Simulation summary

## C2H8Cl6CuNZr in P21/c
r2SCAN+rVV10 results
mean Bader atomic volume of nitrogen: 10.4 Å³
mean Bader atomic volume of hydrogen: 5.5 Å³
mean Bader atomic volume of copper: 13.5 Å³
mean Bader atomic volume of zirconium: 11.7 Å³
mean Bader atomic volume of carbon: 9.8 Å³
mean Bader atomic volume of chlorine: 29.9 Å³

## Cs2Te5 in #63
r2SCAN+rVV10 results
pressure coefficient of the band gap dE_g/dP: -115 meV/GPa
calculated change in band gap per unit volumetric strain: 2.01 eV
calculated hydrostatic deformation potential of the lowest direct gap (dE/d ln V): 2.01 eV
bulk modulus B: 17.5 GPa

## Pm-3m BaZrO3(110) on Pm-3m BaSnO3(110), fit 2
r2SCAN+rVV10 with HSE06 band edges results
VBM of BaZrO3 relative to BaSnO3: 0.196 eV
CBM of BaZrO3 relative to BaSnO3: 2.29 eV

## NaSH in #129
HSE06 with spin-orbit coupling where it matters, at 300 K results
valence-band DOS effective mass m_d* from HSE06: 4.05 m₀

## KBrF6 in #166
r²SCAN results
E above hull: 0.0 meV atom⁻¹
E_coh: 2.49 eV per atom
mass density: 3.20 g/cm³

## Bi6ZrO8(PO4)2 in #5
r²SCAN results
elastic constant C11: 87.9 GPa
elastic constant C12: 27.7 GPa
elastic constant C13: 47.0 GPa
elastic constant C22: 157 GPa
elastic constant C23: 32.1 GPa
elastic constant C33: 131 GPa

## V3WIr6 in P21/m
r²SCAN results
mean Bader atomic volume of vanadium: 8.9 Å³
mean Bader atomic volume of tungsten: 13.0 Å³
mean Bader atomic volume of iridium: 16.7 Å³

## Fe(CO3)(SO4) in P-1
r2SCAN+U+rVV10 results
monolayer thickness t (top to bottom atomic plane): 9.64 Å
d_interlayer (bulk): 7.87 Å
shortest distance between atoms in adjacent layers: 2.99 Å

## K5AuF8 in #82
HSE results
calculated minimum vertical gap between the valence and conduction bands: 3.82 eV
calculated band gap including spin-orbit coupling: 3.85 eV
calculated minimum direct band gap with spin-orbit coupling: 3.88 eV

## AgMnTe3 in #15
r2SCAN+rVV10 results
formation energy: -0.2 eV per atom

## MgIn3Sn3 in #148
r²SCAN results
distance between nearest indium atoms: 3.22 Å
distance between nearest tin atoms: 3.22 Å
NN Mg–Sn separation: 3.26 Å

## Ba2Ca2BiAsO in I4mm
r2SCAN+rVV10 results
hole effective mass m_h* in the (001) plane: 0.20 m₀
hole effective mass along [001]: 2.5 m₀

## KHgC2N2I in #63, aluminum on the mercury site, 1/6 substitution
GGA-PBEsol results
substitution energy E_sub: -0.1 eV

## MgZnS2 in #115, copper on the magnesium site, 1/8 substitution
DFT-LDA results
M_tot per cell: 1 Bohr magnetons
maximum local spin moment: 0.327 Bohr magnetons

## NbC deposited on InAlAs2(001)
r²SCAN results
interface energy per unit area: 1.16 J m-2

## Sr4ZrTi3O12 in #123
r²SCAN results
mass density: 5.14 g/cm³

## tetragonal ZrF4
r²SCAN results
rms displacement of Zr along c at 298 K: 0.061 Å
rms displacement of Zr perpendicular to c at 298 K: 0.059 Å
rms displacement of F along c at 298 K: 0.101 Å
rms displacement of F perpendicular to c at 298 K: 0.092 Å

## BaTaNO2 in Imma
GGA-PBEsol results
average electron effective mass: 0.31 m₀

## Sr6MnN5 in #193
r²SCAN results
maximum integrated spin magnetization within an atomic sphere: 1.72 Bohr magnetons

## Cd3O2S in Cc
r2SCAN + SOC results
remark: The undoped crystal's own electrons and holes change the coefficient by 10 μV/K or more up to 10¹⁹ per cm³ at 600 K and up to 10²⁰ at 900 K, and the second set's often at heavier doping and lower temperature too. Those values, of which some even have their sign reversed, hang on the gap, and on giving electrons and holes the same relaxation time. r2SCAN usually makes a gap too narrow. HSE06 gives these bands a gap of 1.14 eV
undoped Seebeck coefficient at 300 K: -565 μV/K
undoped Seebeck coefficient at 600 K: -291 μV/K
undoped Seebeck coefficient at 900 K: -200 μV/K

## U3Ni2P4 in #12
r²SCAN results
NN Ni–P separation: 2.25 Å
NN U–P separation: 2.73 Å

## Na2RhF5 in #63
r2SCAN + SOC results
E_g (r2SCAN+SOC): 0.98 eV

## Er2CuB4O10 in P21/c
r²SCAN results
mean phonon frequency ⟨ω⟩ for Er atoms: 143 cm^-1
mean phonon frequency ⟨ω⟩ for Cu atoms: 218 cm^-1
mean phonon frequency ⟨ω⟩ for B atoms: 823 cm^-1
mean phonon frequency ⟨ω⟩ for O atoms: 556 cm^-1

## Ba3ZrSn2O9 in #164, electron carriers
HSE06 + SOC results
Seebeck coefficient α for a doping density of 1e+18/cm³ at 300 K: -357 μV/K
Seebeck coefficient α for a doping density of 1e+19/cm³ at 300 K: -172 μV/K
Seebeck coefficient α for a doping density of 1e+20/cm³ at 300 K: -49 μV/K